Simulation summary

amorphous Al62Y38 oxide
functional: r2SCAN+rVV10
remark: a learned potential made the glass
harmonic vibrational heat capacity per unit mass at 500 K: 0.723 J/(g K)
harmonic vibrational heat capacity per unit mass at 600 K: 0.754 J/(g K)

a-Ge0.32As0.12Te0.28Se0.28
functional: r2SCAN+rVV10
remark: a learned potential made the glass
harmonic vibrational heat capacity per unit mass at 500 K: 0.272 J/(g K)
harmonic vibrational heat capacity per unit mass at 600 K: 0.274 J/(g K)

a-C0.46N0.3Si0.16B0.08 (ρ = 2.898 g/cm³)
functional: r2SCAN+rVV10
remark: a learned potential made the glass; the alloy has partly unmixed
harmonic vibrational heat capacity per unit mass at 500 K: 1.11 J/(g K)
harmonic vibrational heat capacity per unit mass at 600 K: 1.23 J/(g K)

a-Sb0.17Te0.51Se0.32
functional: r2SCAN+rVV10
remark: a learned potential made the glass
harmonic vibrational heat capacity per unit mass at 500 K: 0.222 J/(g K)
harmonic vibrational heat capacity per unit mass at 600 K: 0.223 J/(g K)

amorphous Ta36Zr28Y20Sc16 oxide
functional: r2SCAN+rVV10
remark: a learned potential made the glass
harmonic vibrational heat capacity per unit mass at 500 K: 0.452 J/(g K)
harmonic vibrational heat capacity per unit mass at 600 K: 0.467 J/(g K)

amorphous Fe0.52Cr0.25B0.23 alloy
functional: r2SCAN meta-GGA
remark: a learned potential made the glass
harmonic vibrational heat capacity per unit mass at 500 K: 0.525 J/(g K)
harmonic vibrational heat capacity per unit mass at 600 K: 0.535 J/(g K)

a-Ga0.15Ge0.09As0.2Te0.56
functional: r2SCAN+rVV10
remark: a learned potential made the glass
harmonic vibrational heat capacity per unit mass at 500 K: 0.238 J/(g K)
harmonic vibrational heat capacity per unit mass at 600 K: 0.239 J/(g K)

a-Si0.38Hf0.36La0.26O1.87
functional: r2SCAN+rVV10
remark: a learned potential made the glass
harmonic vibrational heat capacity per unit mass at 500 K: 0.437 J/(g K)
harmonic vibrational heat capacity per unit mass at 600 K: 0.455 J/(g K)

a-Si0.56N0.44 (ρ = 2.608 g/cm³)
functional: r2SCAN+rVV10
remark: a learned potential made the glass
harmonic vibrational heat capacity per unit mass at 500 K: 0.929 J/(g K)
harmonic vibrational heat capacity per unit mass at 600 K: 0.984 J/(g K)

a-Sn0.66Hf0.18In0.16O1.92
functional: r2SCAN+rVV10
remark: a learned potential made the glass
harmonic vibrational heat capacity per unit mass at 500 K: 0.408 J/(g K)
harmonic vibrational heat capacity per unit mass at 600 K: 0.422 J/(g K)

a-Na2O–La2O3–B2O3 (49 mol% Na2O, 1 mol% La2O3, 50 mol% B2O3)
functional: r2SCAN+rVV10
remark: a learned potential made the glass
harmonic vibrational heat capacity per unit mass at 500 K: 1.17 J/(g K)
harmonic vibrational heat capacity per unit mass at 600 K: 1.24 J/(g K)

a-Si0.65Na0.22Ba0.13O1.54
functional: r2SCAN+rVV10
remark: a learned potential made the glass
harmonic vibrational heat capacity per unit mass at 100 K: 0.276 J/(g K)
harmonic vibrational heat capacity per unit mass at 150 K: 0.398 J/(g K)
harmonic vibrational heat capacity per unit mass at 200 K: 0.493 J/(g K)
harmonic vibrational heat capacity per unit mass at 250 K: 0.571 J/(g K)
harmonic vibrational heat capacity per unit mass at 300 K: 0.634 J/(g K)
harmonic vibrational heat capacity per unit mass at 400 K: 0.728 J/(g K)